Within r2SCAN meta-GGA, CsBiO3 [R-3] is found to have a formation energy of -1.24 eV per atom.
Within r2SCAN meta-GGA, CaCo3Si2 [Imma] is found to have a nearest neighbours (Co–Si) of 2.26 Å and a nearest neighbours (Ca–Co) of 2.95 Å.
ordered In0.5Ga0.25Al0.25P0.75Sb0.25 [Cm] was studied in PET-OMAD-S (machine-learned potential) (remark: without LO-TO splitting), where its highest zone-center phonon frequency equals 382 cm⁻¹.
Within DFT (PBEsol), Li4CaAs2 [R-3m] is found to have a bulk modulus of 42 GPa.
Within r2SCAN meta-GGA, PdAuZn4 [C2/m] is found to have a reflectance (450 nm) of 61 %, a reflectance (550 nm) of 73 %, a reflectance (633 nm) of 78 % and a reflectance (650 nm) of 79 %.
Within DD-RSH-CAM, an oxygen vacancy (VO) in ZnSn2O5 [Cmcm] (8f lattice site located at 0, 0.05, 0.11) (remark: further charges may be stable) is found to have a transition level above valence band (+2/+1) of 3.42 eV, a transition level below conduction band (+2/+1) of 0.87 eV, a transition level above valence band (+1/0) of 3.45 eV and a transition level below conduction band (+1/0) of 0.84 eV.
Within r²SCAN+rVV10 with HSE06 band edges, R-3c TeO3(01-12) on P63mc GaN(10-10) is found to have a valence offset (film less substrate) of -1.83 eV and a conduction offset (film less substrate) of -1.88 eV.
Within r²SCAN+rVV10, Ag10Te [P-3] is found to have a mean surface energy of the equilibrium shape of 0.60 J/m², a share of the equilibrium shape on its main form of face of 58 %, a flatness of the equilibrium shape of 2.75, an elongation of the equilibrium shape of 1, a sphericity of the equilibrium shape of 0.76 and a formation energy of a 5 nm particle of 0.118 eV per atom.